Computed values

Crystal & Space group & Method & Result \\
\hline
Sn$_{6}$AsSe$_{3}$S$_{2}$ & C2/m & r2SCAN+rVV10 & E$_{hull}$ 69 meV per atom; cohesive energy 3.54 eV atom⁻¹; N(E$_{F}$) 0.28 per eV per atom; γ$_{band}$ 7.9 mJ/(mol K²); crystallographic density D$_{x}$ 5.97 g/cm^3; ΔE$_{f}$ with SOC -0.350 eV atom⁻¹ \\
CaLa$_{4}$Ir$_{2}$ & Ima2 & r2SCAN & E$_{hull}$ 104 meV per atom; cohesive energy 5.06 eV atom⁻¹; N(E$_{F}$) 0.89 per eV per atom; γ$_{band}$ 14.77 mJ/(mol K²); crystallographic density D$_{x}$ 7.04 g/cm^3; ΔE$_{f}$ with SOC -0.463 eV atom⁻¹ \\
Pt$_{8}$Ga$_{2}$Sb & C2/m & r2SCAN & E$_{hull}$ 85 meV per atom; cohesive energy 5.23 eV atom⁻¹; N(E$_{F}$) 0.46 per eV per atom; γ$_{band}$ 11.9 mJ/(mol K²); crystallographic density D$_{x}$ 17.22 g/cm^3; ΔE$_{f}$ with SOC -0.313 eV atom⁻¹ \\
Hf$_{2}$AuAl & Amm2 & r2SCAN & E$_{hull}$ 53 meV per atom; cohesive energy 5.41 eV atom⁻¹; N(E$_{F}$) 0.79 per eV per atom; γ$_{band}$ 7.48 mJ/(mol K²); crystallographic density D$_{x}$ 12.52 g/cm^3; ΔE$_{f}$ with SOC -0.507 eV atom⁻¹ \\
Mg$_{6}$AgSn & P4/mmm & r2SCAN & E$_{hull}$ 66 meV per atom; cohesive energy 2.15 eV atom⁻¹; N(E$_{F}$) 0.34 per eV per atom; γ$_{band}$ 6.32 mJ/(mol K²); crystallographic density D$_{x}$ 3.67 g/cm^3; ΔE$_{f}$ with SOC -0.101 eV atom⁻¹ \\
TiVN & P2$_{1}$/c & r2SCAN & E$_{hull}$ 97 meV per atom; cohesive energy 5.97 eV atom⁻¹; N(E$_{F}$) 0.46 per eV per atom; γ$_{band}$ 3.21 mJ/(mol K²); crystallographic density D$_{x}$ 5.59 g/cm^3 \\
Y$_{6}$Si$_{2}$AsS$_{3}$ & C2/m & r2SCAN & E$_{hull}$ 24 meV per atom; cohesive energy 5.58 eV atom⁻¹; N(E$_{F}$) 0.18 per eV per atom; γ$_{band}$ 5.0 mJ/(mol K²); crystallographic density D$_{x}$ 4.52 g/cm^3 \\
NbMn$_{4}$Zn & F-43m & r2SCAN & E$_{hull}$ 132 meV per atom; cohesive energy 3.41 eV atom⁻¹; N(E$_{F}$) 0.53 per eV per atom; γ$_{band}$ 7.50 mJ/(mol K²); crystallographic density D$_{x}$ 7.74 g/cm^3 \\
NbRu$_{6}$Al$_{5}$ & Cmmm & r2SCAN & E$_{hull}$ 0.0 meV per atom; cohesive energy 5.91 eV atom⁻¹; N(E$_{F}$) 0.69 per eV per atom; γ$_{band}$ 19.7 mJ/(mol K²); crystallographic density D$_{x}$ 8.42 g/cm^3 \\
Ti$_{5}$In$_{2}$ & C2/m & r2SCAN & E$_{hull}$ 15 meV per atom; cohesive energy 4.23 eV atom⁻¹; N(E$_{F}$) 0.62 per eV per atom; γ$_{band}$ 10.15 mJ/(mol K²); crystallographic density D$_{x}$ 6.03 g/cm^3 \\
Ta3Ru4Al & P4/mmm & r2SCAN & E$_{hull}$ 81 meV per atom; cohesive energy 7.13 eV atom⁻¹; N(E$_{F}$) 0.37 per eV per atom; γ$_{band}$ 6.96 mJ/(mol K²); crystallographic density D$_{x}$ 13.31 g/cm^3; ΔE$_{f}$ with SOC -0.557 eV atom⁻¹ \\
FeNiPt6 & P4/mmm & r2SCAN & E$_{hull}$ 17 meV per atom; cohesive energy 5.62 eV atom⁻¹; N(E$_{F}$) 0.92 per eV per atom; γ$_{band}$ 17.28 mJ/(mol K²); crystallographic density D$_{x}$ 18.43 g/cm^3; ΔE$_{f}$ with SOC -0.181 eV atom⁻¹ \\
YCo$_{4}$Ge$_{2}$ & P4$_{2}$/mnm & r2SCAN & E$_{hull}$ 101 meV per atom; cohesive energy 4.69 eV atom⁻¹; N(E$_{F}$) 0.60 per eV per atom; γ$_{band}$ 9.94 mJ/(mol K²); crystallographic density D$_{x}$ 7.88 g/cm^3 \\
TaRu2Zn & P4/mmm & r2SCAN & E$_{hull}$ 0.0 meV per atom; cohesive energy 5.91 eV atom⁻¹; N(E$_{F}$) 0.50 per eV per atom; γ$_{band}$ 4.68 mJ/(mol K²); crystallographic density D$_{x}$ 12.83 g/cm^3; ΔE$_{f}$ with SOC -0.412 eV atom⁻¹ \\
TmNiGa$_{2}$ & Cmcm & r2SCAN & E$_{hull}$ 0.0 meV per atom; N(E$_{F}$) 0.35 per eV per atom; γ$_{band}$ 3.24 mJ/(mol K²); crystallographic density D$_{x}$ 9.27 g/cm^3 \\
CrPd8 & I4/mmm & r2SCAN & E$_{hull}$ 0.0 meV per atom; cohesive energy 4.11 eV atom⁻¹; N(E$_{F}$) 1.69 per eV per atom; γ$_{band}$ 35.82 mJ/(mol K²); crystallographic density D$_{x}$ 11.26 g/cm^3 \\